Task: estimate the HSE03 result for PtRh$_{2}$Zn (Cmmm).
Answer: cell volume 111.9 Å³, number of atoms in the cell 8 and volume per atom 13.99 Å³